First-principles data

LaSi3N5 in P212121 was studied in r²SCAN, where its electronic permittivity equals 4.98, its ionic permittivity equals 9.49, its refractive index equals 2.23, its birefringence equals 0.014, its reflectance below the gap equals 0.145 and its electronic polarisability equals 14.5 Å³ per formula unit.
MgV4O10 in P-1 was studied in r2SCAN+U and HSE06, where its electronic permittivity equals 4.54, its ionic permittivity equals 12.6, its refractive index equals 2.13, its birefringence equals 0.304, its reflectance below the gap equals 0.130 and its electronic polarisability equals 23.5 Å³ per formula unit.
Within HSE, Zn3LaP3 in P6_3/m is found to have an electronic permittivity of 9.80, a refractive index of 3.13, a birefringence of 0.196, a reflectance below the gap of 0.266 and an electronic polarisability of 28.0 Å³ per formula unit.
BaTiN2 in P4/nmm was studied in r²SCAN, where its electronic permittivity equals 7.63, its ionic permittivity equals 23.5, its refractive index equals 2.76, its birefringence equals 0.257, its reflectance below the gap equals 0.219 and its electronic polarisability equals 10.5 Å³ per formula unit.
Within r²SCAN, GaAuO2 in R-3m is found to have an electronic permittivity of 7.34, an ionic permittivity of 4.61, a refractive index of 2.71, a birefringence of 0.486, a reflectance below the gap of 0.212 and an electronic polarisability of 7.80 Å³ per formula unit.
Within r2SCAN and HSE06, NaGd(SO4)2·H2O in P3_221 (remark: has imaginary modes) is found to have an electronic permittivity of 2.50, a refractive index of 1.58, a birefringence of 0.050, a reflectance below the gap of 0.051, an electronic polarisability of 13.9 Å³ per formula unit and a highest polar longitudinal frequency of 3801 cm-1.
BeHgTe2 in Cm was studied in r2SCAN and r2SCAN+rVV10, where its electronic permittivity equals 9.54, its ionic permittivity equals 4.95, its refractive index equals 3.09, its birefringence equals 0.168, its reflectance below the gap equals 0.261 and its electronic polarisability equals 19.7 Å³ per formula unit.
Within r2SCANh, Cu2BeGeS4 in I-42m is found to have an electronic permittivity of 6.79, a lowest optical vibration at Γ of 105 cm⁻¹ and a highest vibration at Γ, with the longitudinal shift of 572 cm⁻¹.
Within r²SCAN, MgTe6O13 in R-3 is found to have an electronic permittivity of 4.74, an ionic permittivity of 19.4, a refractive index of 2.18, a birefringence of 0.137, a reflectance below the gap of 0.137 and an electronic polarisability of 38.1 Å³ per formula unit.
Within r²SCAN, BaPtP2O8 in C2/m is found to have an electronic permittivity of 3.53, an ionic permittivity of 5.32, a refractive index of 1.88, a birefringence of 0.111, a reflectance below the gap of 0.093 and an electronic polarisability of 17.7 Å³ per formula unit.
CoBPO6H2 in P3_121 was studied in r2SCAN+U and HSE06, where its electronic permittivity equals 2.71, its ionic permittivity equals 3.63, its refractive index equals 1.65, its birefringence equals 0.035, its reflectance below the gap equals 0.059 and its electronic polarisability equals 8.85 Å³ per formula unit.
Within HSE, SiH in P-3m1 is found to have an electronic permittivity of 5.58, a refractive index of 2.36, a birefringence of 0.783, a reflectance below the gap of 0.164 and an electronic polarisability of 4.67 Å³ per formula unit.